| formula | space group | functional | remark | result |
|---|---|---|---|---|
| TiNiKS₃ | No. 11 | r²SCAN | - | unit cell volume (12 atoms) 244.8 Å³ |
| VWSb₂ | No. 187 | PBE | - | conventional cell volume 78.08 Å³; number of formula units Z 1; volume per atom 19.52 Å³ |
| AlFeCu₂ | No. 123 | r²SCAN | - | unit cell volume (Z = 1) 48.36 Å³ |
| SnPBr | No. 88 | r2SCAN+rVV10 | - | conventional cell volume (Z = 16) 1422 Å³; volume per atom 29.62 Å³ |
| BiSc₂NaO₆ | No. 146 | PBEsol | - | volume of the conventional unit cell (hexagonal axes, 30 atoms) 380.5 Å³ |
| GaAuS₂ | No. 166 | r²SCAN | - | cell volume (hexagonal axes, 12 atoms) 242.0 Å³ |
| In₄B₂P₅As | No. 156 | SevenNet-0+D3(BJ) (machine-learned potential) | - | unit-cell volume (Z = 1) 243.0 Å³ |
| Sn₂PbCaTe₄ | No. 10 | PET-OMAD-S (machine-learned potential) | - | unit cell volume 256.4 Å³; number of atoms in the cell 8; volume per atom 32.05 Å³ |
| RuAl₃Sc₄ | No. 229 | PET-OMat-S (machine-learned potential) | - | volume of the conventional unit cell 295.3 Å³; number of formula units Z 2 |
| PdSrBr₆ | No. 166 | HSE06 | doubtful: it relaxed to a cell whose proportions differ from the given one's by over 8% | unit cell volume (hexagonal axes) 921.8 Å³; number of formula units Z 3; volume per atom 38.41 Å³ |
| Zr₂LaNaO₆ | No. 123 | r²SCAN | - | unit cell volume 139.4 Å³; number of atoms in the cell 10 |
| HfSi2C2Sn | P3m1 | MACE-MPA-0 (machine-learned potential) | - | unit-cell volume 194.8 Å³; number of formula units Z 2 |